Calculated properties

Q: What does r2SCAN+rVV10 give for monoclinic zinc beryllium telluride (ZnBeTe2) (Cm)?
A: The phonon free energy at 50 K is 37 meV atom⁻¹, the phonon free energy at 100 K is 32 meV atom⁻¹, the phonon free energy at 200 K is 12 meV atom⁻¹, the phonon free energy at 298 K is -18 meV atom⁻¹, the phonon free energy at 600 K is -151 meV atom⁻¹ and the phonon free energy at 1000 K is -386 meV atom⁻¹.

Q: What does DFT (PBEsol) give for trigonal rubidium mercury indium bromide (RbHgInBr6) (P312)?
A: The bulk modulus is 13 GPa.

Task: estimate the r2SCAN meta-GGA result for orthorhombic CrNi2Ir intermetallic (Pmm2).
Answer: nearest-neighbour Cr–Ni distance 2.46 Å, distance between nearest nickel atoms 2.51 Å and nearest-neighbour Ni–Ir distance 2.52 Å

Task: estimate the r2SCAN meta-GGA result for rhombohedral sodium erbium selenide (NaErSe2) (R-3m) (remark: 4f levels left out).
Answer: energy above the convex hull 0.0 meV atom⁻¹ and density 5.78 g/cc

Q: What does r2SCAN meta-GGA give for orthorhombic Sr2Sn3 intermetallic (Immm)?
A: The Sn 5s orbital occupancy per atom is 1.6, the DOS-weighted average of E − EF over occupied Sn 5s states is -7.01 eV, the Sn 5p orbital occupancy per atom is 3.2 and the DOS-weighted average of E − EF over occupied Sn 5p states is -2.06 eV.

Q: What does RPA@r2SCAN give for rhombohedral Au3InSnBi intermetallic (R3)?
A: The ΔHf is -0.01 eV atom⁻¹.

Task: estimate the r2SCAN meta-GGA result for Sc4CSeS2 (P2/m).
Answer: elastic constant C44 87.7 GPa, elastic constant C55 71.2 GPa, elastic constant C66 81.2 GPa, elastic constant C15 -5.7 GPa, elastic constant C25 16.4 GPa and elastic constant C35 0.4 GPa

Task: estimate the r2SCAN meta-GGA result for monoclinic GaAlCuS3Br (Cm) (+3% [001]/[010] shear strain).
Answer: frequency of the lowest Γ-point optical mode (negative values denote imaginary frequencies) 54.19 cm^-1, orientationally averaged electronic relative permittivity εr,∞ 5.376 and zero-frequency electronic refractive index (directional average) 2.319